K2InBiI6 (space group R3, No. 146)
functional: DD-r²SCANH
computed bandgap: 2.4 eV

NiCu$_3$Ru$_5$ intermetallic (space group Imm2), +1% (001) biaxial strain, out-of-plane dimension fixed
functional: r2SCAN
computed bandgap: 0.0 eV

wolframite-type ScTaO$_4$, uniaxially strained by -3% along [010]
functional: LDA
computed bandgap: 4.1 eV

monoclinic TiO
functional: r2SCAN
computed bandgap: 0.0 eV